Computed values

## orthorhombic lanthanum gallate [#62]
GGA-PBEsol results
isotropic shear modulus: 82.0 GPa
isotropic Young's modulus: 212 GPa
isotropic Poisson's ratio: 0.294
elastic constant C11: 256 GPa
elastic constant C12: 106 GPa
elastic constant C13: 116 GPa